Simulation summary

DFT (r2SCAN) gives Na3Sb3O6(AsO4)2 (space group P21/c, No. 14) an elastic modulus c44 of 74.0 GPa, an elastic modulus c55 of 51.6 GPa, an elastic modulus c66 of 37.5 GPa, an elastic modulus c15 of 6.1 GPa, an elastic modulus c25 of -15.8 GPa and an elastic modulus c35 of -28.5 GPa. r2SCAN+U gives Ca2CrO3(PO4) (space group Cm, No. 8) a bulk-to-shear modulus ratio of 2.63, a longitudinal wave speed cL of 6.57 km/s, a transverse speed of sound of 3.30 km/s, an average elastic wave velocity vm of 3.70 km/s, a θD of 459 K and a glass limit of κ_lat of 1.3 W/(m K). B3LYP gives orthorhombic LaGaO3 (space group Pnma) an orientation-averaged shear modulus G of 82.3 GPa, an isotropic Young's modulus of 212 GPa, an isotropic Poisson ratio ν of 0.285, a single-crystal elastic constant C11 of 237 GPa, a single-crystal elastic constant C12 of 109 GPa and a single-crystal elastic constant C13 of 102 GPa. HSE06+SOC gives electrons in Rb3ScCl6 (space group Fm-3m, No. 225) a (S²σ/τ)_max at T = 300 K of 20 ×10¹⁰ W/(m K² s), a (S²σ/τ)_max at T = 600 K of 22 ×10¹⁰ W/(m K² s) and a (S²σ/τ)_max at T = 900 K of 20 ×10¹⁰ W/(m K² s). r2SCAN with HSE06 band edges predicts that a Sm_Sr center in Li4SrP2 (space group R-3m, No. 166) (remark: 4f levels left out) has an E(+/0) - E_VBM of 1.62 eV and an E_CBM - E(+/0) of 0.03 eV. DFT (r2SCAN) gives CsAuBr2 (space group P4/nmm, No. 129) a CBM effective mass of 0.24 mₑ. r2SCAN+rVV10 gives TiSi(210) [Pnma]/ZnWO4(010) [P2/c] (remark: this method failed a lab check: work of separation) an interface separation energy of 0.95 J m⁻². r2SCAN+U gives Sr3Y2BiCu3FeO12 (space group Amm2, No. 38) a magnetization M of 0.18 Bohr magnetons per atom. DFT (r2SCAN) predicts that a Mg_Ti center (3-fold site) in Ti3ZnC2 MAX phase (1 in 24) has an energy of substitution of 2.19 eV. hybrid DFT (HSE06) gives BaRh2(P2O7)2 (space group P-1, No. 2) a calculated VBM–CBM gap of 3.76 eV. DFT (r2SCAN) predicts that LaRh2Bi2 (space group P4/nmm) has a NN Rh–Bi separation of 2.63 Å and a NN La–Rh separation of 3.48 Å. r2SCAN+U gives TmMoO4 (space group C2/c) an EFG Vzz (Mo) of 2.84 ×10²¹ V/m², an EFG asymmetry (Mo) of 0.76, a magnitude of e²qQ/h at the Mo site of 1.51 MHz and a highest nuclear quadrupole resonance frequency of molybdenum of 0.416 MHz. DFT (r2SCAN) predicts that YCu9Si2 (space group I41/amd, No. 141) has an electronic density of states at the Fermi level N(EF) of 0.51 per eV per atom. HSE12s gives MoRu3Si2 (space group P4/mmm, No. 123) a lowest zone-centre optic mode frequency (negative when imaginary) of 51.36 1/cm. MACE-MPA-0 (machine-learned potential) gives Li2Sn2BrCl5 (space group P1, No. 1) a B0 of 8 GPa. DFT (r2SCAN) predicts that CuSn(SO4)2 (space group P-1, No. 2) has an E_form of -1.29 eV atom⁻¹.